Calculated properties

According to HSE06 hybrid DFT, the Pd3K2S4 (001) surface (Fddd, orthorhombic) (terminated by K over 2 S, from the bulk band edges) has a surface ionisation energy of 4.52 eV.
At the r2SCAN meta-GGA level, the cubic WMgSr2O6 (110) surface shows a surface ionisation energy of 5.90 eV.
According to HSE06 hybrid DFT, the triclinic WCuO4 (101) surface (terminated by O over O, from the bulk band edges) has a surface ionisation energy of 9.38 eV.
At the HSE06 hybrid DFT level, the Au3Y3Sb4 (211) surface (I-43d, cubic) (terminated by Au over Sb, from the bulk band edges) shows a surface ionisation energy of 5.32 eV.